DFT results

At the r2SCAN+rVV10 level, ReNaH2Cl8 (P-1, triclinic) shows a pressure derivative of the band gap of -31.7 meV/GPa, a computed bandgap volume deformation potential α_V of 0.38 eV, a computed slope of the minimum direct gap vs. ln(V/V_0) of 0.26 eV, a fractional change in magnetic moment per fractional change in volume of 0.01 and a K of 12.1 GPa.

According to HSE, ScLiK2Cl6 (P2_1/c, monoclinic) has a computed band-gap energy of 5.54 eV.

According to r2SCAN+rVV10 with HSE06 band edges, monoclinic HZO(10-2) [ferroelectric hafnia (210)] grown on monoclinic yttrium tantalate (001) has a valence band offset (HfZrO4 relative to YTaO4) of 1.16 eV and a conduction band offset (HfZrO4 relative to YTaO4) of 1.25 eV.

According to r2SCAN with HSE06 band edges, O vacancy in Ra2In2O5 (Ima2) (site 8c at 0.01 0.75 0.25) (remark: further charges may be stable) has a (2+/+) level relative to the valence band maximum of 1.83 eV and a (2+/+) level's depth below the conduction band minimum of 0.06 eV.

According to r2SCAN + SOC, holes in Ag6MgF8 (R-3) (remark: The undoped crystal's own electrons and holes change the coefficient by 10 μV/K or more up to 10¹⁸ per cm³ at 600 K and up to 10²⁰ at 900 K, and the second set's often at heavier doping and lower temperature too. Those values, of which some even have their sign reversed, hang on the gap, and on giving electrons and holes the same relaxation time. r2SCAN usually makes a gap too narrow. HSE06 gives these bands a gap of 2.28 eV; The holes are so heavy that they may hop rather than move in bands, which the calculation assumes) has a Seebeck coefficient at 300 K and a carrier concentration of 1e+18 cm⁻³ of 849 μV K⁻¹, a Seebeck coefficient at 300 K and a carrier concentration of 1e+19 cm⁻³ of 651 μV K⁻¹, a Seebeck coefficient at 300 K and a carrier concentration of 1e+20 cm⁻³ of 452 μV K⁻¹ and a Seebeck coefficient at 300 K and a carrier concentration of 1e+21 cm⁻³ of 252 μV K⁻¹.

At the r²SCAN level, PdTaTi2 (P4/mmm, tetragonal) shows a modulus of rigidity of 39.7 GPa, a Young's modulus (Y) of 110 GPa, a Poisson ratio of 0.39, a mass density of 9.70 g/cm^3, a K of 162 GPa and an elastic anisotropy index Aᵁ of 6.8.

At the r2SCAN+DMFT at 600 K with a fixed double counting level, CrTb6Te2 (P-62m, hexagonal) (double counting: fixed, bands: r2scan, kelvin: 600) (remark: 4f levels left out) shows a smaller of the magnetic-ion shares of the valence and conduction band edge states in DMFT, taken as 0 when no gap exists or a wide band sets it of 0.00 %.

At the r²SCAN level, Ra4NaSb3O12 (Im-3m, cubic) shows a splitting of the top two valence bands of 0.00 eV.

At the r2SCAN + SOC level, holes in Sc4GeTe4 (C2/m, monoclinic) (remark: The undoped crystal's own electrons and holes change the coefficient by 10 μV/K or more up to 10²⁰ per cm³ at 300 K, up to 10²⁰ at 600 K and up to 10²⁰ at 900 K, and the second set's often at heavier doping and lower temperature too. Those values, of which some even have their sign reversed, hang on the overlap, and on giving electrons and holes the same relaxation time. r2SCAN can close a real gap. HSE06 gives these bands no gap) shows a Seebeck coefficient at 600 K and a carrier concentration of 1e+18 cm⁻³ of -31 μV K⁻¹, a Seebeck coefficient at 600 K and a carrier concentration of 1e+19 cm⁻³ of -31 μV K⁻¹, a Seebeck coefficient at 600 K and a carrier concentration of 1e+20 cm⁻³ of -25 μV K⁻¹ and a Seebeck coefficient at 600 K and a carrier concentration of 1e+21 cm⁻³ of 30 μV K⁻¹.

At the r2SCAN+rVV10 level, La7GeP5 (Cmcm, orthorhombic) shows a modulus of rigidity of 35.3 GPa, a Young's modulus (Y) of 90.1 GPa, a Poisson ratio of 0.27, a mass density of 5.29 g/cm^3, a K of 66.3 GPa and an elastic anisotropy index Aᵁ of 0.32.

At the r²SCAN level, Zn3RhSr2Ge4 (P-4m2, tetragonal) shows a modulus of rigidity of 28.9 GPa, a Young's modulus (Y) of 76.4 GPa, a Poisson ratio of 0.32, a mass density of 6.39 g/cm^3, a K of 71.2 GPa and an elastic anisotropy index Aᵁ of 0.37.

According to r²SCAN, Fe4Ba4O11 (Cmmm, orthorhombic) (remark: with most of the surface rearranged) has an average surface energy γ_avg of the Wulff particle of 0.87 J/m², a degree of flatness of the equilibrium particle shape of 1.04, an elongation of the equilibrium crystal shape of 1.047 and a formation energy of a 5 nm nanoparticle of -2.187 eV/atom.

At the r²SCAN level, CuPt4Sr2Ge3 (P-4m2, tetragonal) shows a plasma energy of 4.50 eV, a root-mean-square Fermi velocity of 5.60 ×10⁵ m/s, a figure of merit ρ_0λ of 14.0 ×10⁻¹⁶ Ω m², a lowest plasma frequency ω_p of 3.33 eV, a maximum plasma energy ħω_p of 4.99 eV and a ρλ along the most favorable axis of 11.4 ×10⁻¹⁶ Ω m².

At the r²SCAN level, ZnNiTa (P-62m, hexagonal) shows an imaginary part of the interband dielectric function at 0.5 eV of 35, an imaginary part of the interband dielectric function at 0.75 eV of 39, an imaginary part of the interband dielectric function at 1 eV of 33, an imaginary part of the interband dielectric function at 1.25 eV of 28, an imaginary part of the interband dielectric function at 1.5 eV of 26 and an imaginary part of the interband dielectric function at 2 eV of 26.

At the phonons alone in r2SCAN, at 300 K level, Zr8C4O3 (C2/m, monoclinic) shows a r2SCAN electron mean free path at 300 K of 4.5 nm.

At the r²SCAN level, SnRuCoZr (F-43m, cubic) shows an imaginary part of the interband dielectric function at 3 eV of 20 and an imaginary part of the interband dielectric function at 5 eV of 12.

According to r²SCAN, Ga2PtTi (P4/mmm, tetragonal) has a bulk modulus of 158 GPa.

According to r2SCAN with HSE06 band edges, hydrogen at an interstitial site in pyrite-type platinum pernitride has a no. of unpaired e⁻ (charge +1) of 0.00, a no. of unpaired e⁻ (charge 0) of 1 and a no. of unpaired e⁻ (charge -1) of 0.00.

According to r2SCAN+rVV10, monolayer PbI2 on Os(0001) (remark: the sheet didn't stay whole) has a W_ad (unrelaxed) of 1.17 J/m², an equilibrium interlayer distance d_eq of 2.67 Å, a work function Φ of the contact of 5.43 eV and a change in vacuum level upon adsorption of the 2D material of -1.10 eV.

At the PET-OMat-S (machine-learned potential) level, Mg6TeS5 (P31m, trigonal) shows a VRH shear modulus G of 17.57 GPa, a modulus of elasticity (Hill average) of 47.15 GPa, a largest normal-mode wavenumber at the simulation cell's Brillouin-zone center of 344.3 cm^-1, a ΔH_mix relative to MgTe (P63mc) and MgS (P63mc) of 16.58 meV per atom, a ν_H of 0.342 and an isotropic aggregate V_P of 5.483 km/s.

At the r²SCAN level, SnRh2Y3 (P4/mmm, tetragonal) shows a L* of 76, a CIELAB a* of -3, a b* of 3 and a CIE 1976 a,b chroma of 4.

According to r2SCAN with HSE06 band edges, Co on Y's site in Sr6YAl(BO3)6 (R-3) (remark: further charges may be stable) has a PL band width W(300 K) for electron capture by the 0 state of 0.76 eV.

At the GGA-PBEsol level, magnesium telluromolybdate (P312, trigonal) shows a computed direct band gap of 1.377 eV.

At the r2SCAN+rVV10 level, WSSe monolayer (Se side down) in contact with zirconium silicon selenide shows a W_ad (unrelaxed) of 0.294 J/m², an equilibrium interlayer distance d_eq of 3.479 Å, a work function Φ of the contact of 4.915 eV and a change in vacuum level upon adsorption of the 2D material of 0.719 eV.

According to r2SCAN+rVV10 shifted to the HSE06 gap, NH4CdBr3 (Pnma, orthorhombic) has a zero-frequency electronic refractive index of 1.88, an optical permittivity ε_opt of 3.55, a n(589 nm) of 1.93, a birefringence Δn at long wavelengths of 0.034, a birefringence value (Δn) at λ = 589 nm of 0.038 and a constringence of 27.

According to r²SCAN, Ga3PdLa (I4mm, tetragonal) has a modulus of rigidity of 39.5 GPa, a Young's modulus (Y) of 103 GPa, a Poisson ratio of 0.31, a mass density of 7.54 g/cm^3, a K of 89.9 GPa and an elastic anisotropy index Aᵁ of 0.15.

At the r2SCAN+rVV10 level, ScZnTlCl6 (P-31c, trigonal) shows a number of electrons in occupied 3p states per Cl atom of 5.5 and an occupied Cl 3p band centre relative to the VBM of -2.08 eV.

At the derived from HSE06, and from the Bethe-Salpeter equation (on r2SCAN's bands, from G0W0's gap), with any spin-orbit correction level, CaMgO4 (P2_1/c, monoclinic) (gap: G0W0) shows a lowest bright exciton energy (incl. any SOC shift) of 6.26 eV.

According to r²SCAN, NaGeNbO5 (P21/c) (at 600 K) has a lattice thermal conductivity along the a axis of 1.4 W/m-K, a lattice thermal conductivity κ_l in the b direction of 1.5 W/m-K and a κ_L along c of 1.5 W/m-K.

At the r²SCAN level, hilgardite-type Eu2B5O9Cl shows an average Bader volume of Eu of 19.1 Å^3, an average Bader volume of B of 1.3 Å^3, an average Bader volume of O of 14.1 Å^3 and an average Bader volume of Cl of 32.3 Å^3.

At the r2SCAN+U+rVV10 level, CsKMnI4 (P21/m) shows an average Bader volume of Cs of 41.2 Å^3, an average Bader volume of K of 23.4 Å^3, an average Bader volume of Mn of 16.0 Å^3 and an average Bader volume of I of 56.4 Å^3.

At the LDA level, In2Ni (I4/mcm, tetragonal) shows a computed band-gap energy of 0.00 eV.